compound	symmetry	method	result
ZnGa2HfS6	P-31m	r²SCAN+rVV10	volume of the unit cell 186.5 Å³; number of formula units Z 1
Ca2HfGeO6	I4/m	DFT-LDA	volume of the unit cell (20 atoms) 224.3 Å³
IrSeF	R3m	r²SCAN+rVV10	volume of the unit cell (hexagonal axes, 9 atoms) 153.7 Å³; volume per atom 17.07 Å³
Zn2Ge2Sb3P	C2	DFT (r2SCAN)	volume of the unit cell (16 atoms) 417.0 Å³
Mg2NiCu	Fm-3m	SCAN+rVV10	volume of the unit cell 224.5 Å³; number of formula units Z 4
SrRuSn3	I4mm	DFT (PBEsol)	volume of the unit cell 252.9 Å³; number of formula units Z 2
NiRu4Al5	P4/m	DFT (r2SCAN)	volume of the unit cell (Z = 1) 130.0 Å³; volume per atom 13.00 Å³
Hf3AlAs	Cmcm	HISS	volume of the unit cell (Z = 4) 415.5 Å³
ordered Hf0.5Zr0.5O2	Pmmn	MACE-MPA-0+D3(BJ) (machine-learned potential)	volume of the unit cell (12 atoms) 135.6 Å³
Ca6Cu2N4SO	I4/mmm	DFT (PBEsol)	volume of the unit cell (28 atoms) 446.1 Å³
Pb2Hg2STe3	R3m	optB88-vdW	volume of the unit cell (hexagonal axes, 24 atoms) 943.9 Å³
K3MgCdBiO6	C2	DFT (PBEsol)	volume of the unit cell (24 atoms) 344.6 Å³; volume per atom 14.36 Å³